Computed values

Task: estimate the DFT (PBEsol) result for CoFeMnPt (space group Imm2, #44) (ε_[100] = -3.6%, uniaxial).
Answer: longest distance from Co to its first shell of neighbours 2.656 Å and mean transverse strain 1.384 %